[r2SCAN meta-GGA] AlSnS2 (R-3m): unscreened plasma energy of free electrons = 4.49 eV, least unscreened plasma energy over polarisations = 2.98 eV, lowest plasmon = 17.97 eV, sunlight absorbed by an opaque piece = 54 %, width of hyperbolic range = 0.40 eV
[r2SCAN meta-GGA] Fe6TlGe (P4/mmm): lowest optical phonon at the zone centre (negative if imaginary) = 100.5 cm⁻¹
[r2SCAN meta-GGA] CaZnP (C2/m), at 300 K: frequency below which heat is carried in 100 nm grains (50%) = 73 cm-1, frequency below which heat is carried in 100 nm grains (90%) = 191 cm-1
[HSE06 with spin–orbit coupling] TaNbO5 (Cc), holes: Seebeck coefficient at 600 K (doping 1e+18 per cm³) = 756 μV/K, Seebeck coefficient at 600 K (doping 1e+19 per cm³) = 558 μV/K, Seebeck coefficient at 600 K (doping 1e+20 per cm³) = 362 μV/K, Seebeck coefficient at 600 K (doping 1e+21 per cm³) = 183 μV/K
[r2SCAN+rVV10 and r2SCAN] 3R-WSe2 (R3m) (remark: signs depend on the cell's orientation): piezoelectric stress coefficient (e15) = 0.03 C/m², piezoelectric stress coefficient (e22) = -0.35 C/m², piezoelectric stress coefficient (e31) = 0.00 C/m², piezoelectric stress coefficient (e33) = 0.08 C/m²
[DFT (PBEsol)] Na2BaSnCl6 (R3), on the lattice of Na2SrSnCl6: lowest optical phonon at the zone centre (negative if imaginary) = 56.99 cm⁻¹
[EAM (force field)] AuAl (P213): lowest optical phonon at the zone centre (negative if imaginary) = 28.15 cm⁻¹
[r2SCAN meta-GGA] NaFeCr2O8 (C2/m): formation energy = -1.78 eV per atom
[r2SCAN+rVV10] TlGaBr3 (P21/c): volume = 32.6 Å³ per atom
[r2SCAN meta-GGA] YCrAl5 (P4/mmm): elastic constant (C11) = 170 GPa, elastic constant (C12) = 12.4 GPa, elastic constant (C13) = 51.3 GPa, elastic constant (C33) = 157 GPa, elastic constant (C44) = 78.3 GPa, elastic constant (C66) = 44.1 GPa
[r2SCAN+U+rVV10 shifted to the HSE06 gap] CdMnCl4 (R-3m): onset of direct absorption at 1 per μm = 5.53 eV, calculated onset above band gap = 1.04 eV, onset of direct absorption at 10 per μm = 6.05 eV, direct absorption at 589 nm = 0.00 per μm, efficiency of an ideal solar cell 0.5 μm thick by direct absorption = 0.0 %
[r2SCAN meta-GGA] Mg2ZnAl (Amm2): absorption of a small sphere in water (400 to 700 nm) = 6.2 μm²/μm³, absorption of a small sphere in water (700 to 1350 nm) = 2.3 μm²/μm³